DFT results

formula & symmetry & theory & result \\
\hline
cesium nickel telluride Cs2Ni3Te4 & No. 69 & PET-OMat-S (machine-learned potential) & unit cell volume 1174 Å³; number of formula units Z 4; volume per atom 32.62 Å³ \\
Bi2TiO5 & Cmc21 & DFT (r2SCAN) & unit cell volume (Z = 4) 496.0 Å³ \\
copper zinc iodide Cu2ZnI4 & No. 111 & DFT (r2SCAN) & unit cell volume (Z = 1) 218.1 Å³ \\
K6NaGeVO8 & P21 & hybrid DFT (HSE06) & unit cell volume 644.0 Å³; number of formula units Z 2 \\
In7 N1 P6 & No. 119 & DFT (LDA) & unit cell volume (Z = 2) 651.7 Å³ \\
scandium oxide Sc2O3 & No. 61 & hybrid DFT (HSE06) & unit cell volume 457.1 Å³; number of formula units Z 8 \\
MnFe3 intermetallic & No. 187 & MACE-MPA-0 (machine-learned potential) & unit cell volume 41.16 Å³; number of formula units Z 1 \\
cesium strontium antimonide CsSr2Sb & No. 225 & r2SCAN+rVV10 & unit cell volume (Z = 4) 580.2 Å³; volume per atom 36.26 Å³ \\
barium strontium titanium oxide BaSrTi2O6 & No. 225 & PET-OMat-S (machine-learned potential) & unit cell volume 508.1 Å³; number of atoms in the cell 40; volume per atom 12.70 Å³ \\
dysprosium nickel silicide Dy3Ni6Si2 & No. 229 & DFT (r2SCAN) & unit cell volume 658.2 Å³; number of atoms in the cell 44 \\
KZn2(BO3)Cl2 & R32 & r2SCAN+rVV10 & unit cell volume (hexagonal axes, Z = 3) 547.6 Å³ \\
weissbergite (TlSbS2) & - & r2SCANh & unit cell volume 448.2 Å³; number of formula units Z 4 \\
Sc3Cu3SiGe2 & P-62m & DFT (LDA) & unit cell volume (9 atoms) 135.0 Å³ \\
F1 Fe1 Li1 O4 S1 & No. 14 & r2SCAN+U & unit cell volume (32 atoms) 378.2 Å³ \\
Mg5IrPt5Zn intermetallic & No. 44 & DFT (r2SCAN) & unit cell volume (Z = 2) 362.2 Å³; volume per atom 15.09 Å³ \\
actinium thallium telluride AcTlTe2 & No. 166 & DFT-PBEsol & unit cell volume (hexagonal axes, Z = 3) 460.8 Å³ \\